* RbLiSiF6 in P6_3mc, no. 186: DFT (r2SCAN) mass per unit volume 3.16 g/cm³, cohesive energy 4.72 eV/atom
* Ba3MgS3Cl2 in P6_3/mcm, no. 193: DFT (r2SCAN) mass per unit volume 4.29 g/cm³, E_hull (compound itself excluded from the hull) 48 meV per atom, cohesive energy 4.53 eV/atom